Computed values

At the GGA-PBEsol level, scandium(III) telluride in R-3c shows a cell volume (hexagonal axes) of 874.8 Å³ and a number of atoms in the cell of 30.
At the mBEEF level, ammonium bromide in Imm2 shows a volume of the conventional unit cell (Z = 2) of 162.7 Å³.
At the EAM (force field) level, Ag7Al in I4/mmm shows a cell volume (Z = 2) of 271.8 Å³.
At the GGA-PBEsol level, Mg6B14O26(SO4) in R3 shows a cell volume V (hexagonal axes, Z = 3) of 1365 Å³ and a volume per atom of 8.920 Å³.